We ran Boltzmann equation in PET-MAD, on a structure that the potential relaxed and DFT didn't on La2S3 (space group Immm) (temperature: 300) and found that its mean lattice thermal conductivity at 300 K by the Boltzmann equation in a learned potential is 5.46 W/(m K), its lattice thermal conductivity in its best direction at 300 K by the Boltzmann equation in a learned potential is 7.13 W/(m K), its lattice thermal conductivity in its worst direction at 300 K by the Boltzmann equation in a learned potential is 3.34 W/(m K), its ratio of the best direction's lattice thermal conductivity to the worst's at 300 K by the Boltzmann equation in a learned potential is 2.14, its mean lattice thermal conductivity with one isotope of each element at 300 K by the Boltzmann equation in a learned potential is 5.47 W/(m K) and its mean width of the phonons, as a share of their frequency, at 300 K by the Boltzmann equation in a learned potential is 1.84 %. Experimentally, La2S3 (γ, Th3P4-defect structure, I-43d) has a thermal conductivity of 2.3 W/(m K).
We ran Boltzmann equation in PET-MAD, on a structure that the potential relaxed and DFT didn't on ZrCuKSe3 (space group Cmcm) (temperature: 300) and found that its mean lattice thermal conductivity at 300 K by the Boltzmann equation in a learned potential is 1.79 W/(m K), its lattice thermal conductivity in its best direction at 300 K by the Boltzmann equation in a learned potential is 2.43 W/(m K), its lattice thermal conductivity in its worst direction at 300 K by the Boltzmann equation in a learned potential is 0.53 W/(m K), its ratio of the best direction's lattice thermal conductivity to the worst's at 300 K by the Boltzmann equation in a learned potential is 4.57, its mean lattice thermal conductivity with one isotope of each element at 300 K by the Boltzmann equation in a learned potential is 1.80 W/(m K) and its mean width of the phonons, as a share of their frequency, at 300 K by the Boltzmann equation in a learned potential is 3.85 %.
When triclinic Mg2B2O5 (temperature: 300) is calculated with Boltzmann equation in PET-MAD, on a structure that the potential relaxed and DFT didn't, the mean lattice thermal conductivity at 300 K by the Boltzmann equation in a learned potential is 8.43 W/(m K), the lattice thermal conductivity in its best direction at 300 K by the Boltzmann equation in a learned potential is 10.40 W/(m K), the lattice thermal conductivity in its worst direction at 300 K by the Boltzmann equation in a learned potential is 6.60 W/(m K), the ratio of the best direction's lattice thermal conductivity to the worst's at 300 K by the Boltzmann equation in a learned potential is 1.58, the mean lattice thermal conductivity with one isotope of each element at 300 K by the Boltzmann equation in a learned potential is 8.57 W/(m K) and the mean width of the phonons, as a share of their frequency, at 300 K by the Boltzmann equation in a learned potential is 1.55 %.
We ran Boltzmann equation in PET-MAD, on a structure that the potential relaxed and DFT didn't on BaCdSnP2 (space group Cc) (temperature: 300) and found that its mean lattice thermal conductivity at 300 K by the Boltzmann equation in a learned potential is 3.28 W/(m K), its lattice thermal conductivity in its best direction at 300 K by the Boltzmann equation in a learned potential is 3.65 W/(m K), its lattice thermal conductivity in its worst direction at 300 K by the Boltzmann equation in a learned potential is 3.03 W/(m K), its ratio of the best direction's lattice thermal conductivity to the worst's at 300 K by the Boltzmann equation in a learned potential is 1.20, its mean lattice thermal conductivity with one isotope of each element at 300 K by the Boltzmann equation in a learned potential is 3.31 W/(m K) and its mean width of the phonons, as a share of their frequency, at 300 K by the Boltzmann equation in a learned potential is 2.14 %.
We ran Boltzmann equation in PET-MAD, on a structure that the potential relaxed and DFT didn't on Ti2AlAsO8 (space group Immm) (temperature: 300) and found that its mean lattice thermal conductivity at 300 K by the Boltzmann equation in a learned potential is 14.49 W/(m K), its lattice thermal conductivity in its best direction at 300 K by the Boltzmann equation in a learned potential is 17.63 W/(m K), its lattice thermal conductivity in its worst direction at 300 K by the Boltzmann equation in a learned potential is 12.82 W/(m K), its ratio of the best direction's lattice thermal conductivity to the worst's at 300 K by the Boltzmann equation in a learned potential is 1.38, its mean lattice thermal conductivity with one isotope of each element at 300 K by the Boltzmann equation in a learned potential is 14.54 W/(m K) and its mean width of the phonons, as a share of their frequency, at 300 K by the Boltzmann equation in a learned potential is 2.27 %.
When AuAgSiTe3 (space group Cc) (temperature: 300) is calculated with Boltzmann equation in PET-MAD, on a structure that the potential relaxed and DFT didn't, the mean lattice thermal conductivity at 300 K by the Boltzmann equation in a learned potential is 0.44 W/(m K), the lattice thermal conductivity in its best direction at 300 K by the Boltzmann equation in a learned potential is 0.56 W/(m K), the lattice thermal conductivity in its worst direction at 300 K by the Boltzmann equation in a learned potential is 0.34 W/(m K), the ratio of the best direction's lattice thermal conductivity to the worst's at 300 K by the Boltzmann equation in a learned potential is 1.65, the mean lattice thermal conductivity with one isotope of each element at 300 K by the Boltzmann equation in a learned potential is 0.45 W/(m K) and the mean width of the phonons, as a share of their frequency, at 300 K by the Boltzmann equation in a learned potential is 6.11 %.
We ran Boltzmann equation in PET-MAD, on a structure that the potential relaxed and DFT didn't on OsSe2 (space group Pa-3) (temperature: 300) and found that its mean lattice thermal conductivity at 300 K by the Boltzmann equation in a learned potential is 20.72 W/(m K), its lattice thermal conductivity in its best direction at 300 K by the Boltzmann equation in a learned potential is 20.72 W/(m K), its lattice thermal conductivity in its worst direction at 300 K by the Boltzmann equation in a learned potential is 20.72 W/(m K), its ratio of the best direction's lattice thermal conductivity to the worst's at 300 K by the Boltzmann equation in a learned potential is 1.00, its mean lattice thermal conductivity with one isotope of each element at 300 K by the Boltzmann equation in a learned potential is 22.23 W/(m K) and its mean width of the phonons, as a share of their frequency, at 300 K by the Boltzmann equation in a learned potential is 0.30 %.
When MgCo2As2O8 (space group Cmce) (temperature: 300) is calculated with Boltzmann equation in PET-OMat, on a structure that the potential relaxed and DFT didn't, the mean lattice thermal conductivity at 300 K by the Boltzmann equation in a learned potential is 6.62 W/(m K), the lattice thermal conductivity in its best direction at 300 K by the Boltzmann equation in a learned potential is 7.35 W/(m K), the lattice thermal conductivity in its worst direction at 300 K by the Boltzmann equation in a learned potential is 6.04 W/(m K), the ratio of the best direction's lattice thermal conductivity to the worst's at 300 K by the Boltzmann equation in a learned potential is 1.22, the mean lattice thermal conductivity with one isotope of each element at 300 K by the Boltzmann equation in a learned potential is 6.63 W/(m K) and the mean width of the phonons, as a share of their frequency, at 300 K by the Boltzmann equation in a learned potential is 2.00 %.
When GaInAs2 (space group I-42d) (temperature: 300) is calculated with Boltzmann equation in PET-MAD, on a structure that the potential relaxed and DFT didn't, the mean lattice thermal conductivity at 300 K by the Boltzmann equation in a learned potential is 15.78 W/(m K), the lattice thermal conductivity in its best direction at 300 K by the Boltzmann equation in a learned potential is 16.28 W/(m K), the lattice thermal conductivity in its worst direction at 300 K by the Boltzmann equation in a learned potential is 14.79 W/(m K), the ratio of the best direction's lattice thermal conductivity to the worst's at 300 K by the Boltzmann equation in a learned potential is 1.10, the mean lattice thermal conductivity with one isotope of each element at 300 K by the Boltzmann equation in a learned potential is 15.84 W/(m K) and the mean width of the phonons, as a share of their frequency, at 300 K by the Boltzmann equation in a learned potential is 0.82 %. When In0.5Ga0.5As (alloy, F-43m) is measured, the thermal conductivity is 0.05 W/(cm K) (polycrystal, lattice part, minimum of the alloy series).
When GaCuTeSe (space group Cc) (temperature: 300) is calculated with Boltzmann equation in PET-MAD, on a structure that the potential relaxed and DFT didn't, the mean lattice thermal conductivity at 300 K by the Boltzmann equation in a learned potential is 7.47 W/(m K), the lattice thermal conductivity in its best direction at 300 K by the Boltzmann equation in a learned potential is 8.01 W/(m K), the lattice thermal conductivity in its worst direction at 300 K by the Boltzmann equation in a learned potential is 7.18 W/(m K), the ratio of the best direction's lattice thermal conductivity to the worst's at 300 K by the Boltzmann equation in a learned potential is 1.11, the mean lattice thermal conductivity with one isotope of each element at 300 K by the Boltzmann equation in a learned potential is 7.56 W/(m K) and the mean width of the phonons, as a share of their frequency, at 300 K by the Boltzmann equation in a learned potential is 1.72 %.
We ran Boltzmann equation in PET-MAD, on a structure that the potential relaxed and DFT didn't on In2CdHgSb2Te2 (space group C2) (temperature: 300) and found that its mean lattice thermal conductivity at 300 K by the Boltzmann equation in a learned potential is 1.23 W/(m K), its lattice thermal conductivity in its best direction at 300 K by the Boltzmann equation in a learned potential is 1.32 W/(m K), its lattice thermal conductivity in its worst direction at 300 K by the Boltzmann equation in a learned potential is 1.09 W/(m K), its ratio of the best direction's lattice thermal conductivity to the worst's at 300 K by the Boltzmann equation in a learned potential is 1.21, its mean lattice thermal conductivity with one isotope of each element at 300 K by the Boltzmann equation in a learned potential is 1.24 W/(m K) and its mean width of the phonons, as a share of their frequency, at 300 K by the Boltzmann equation in a learned potential is 2.96 %.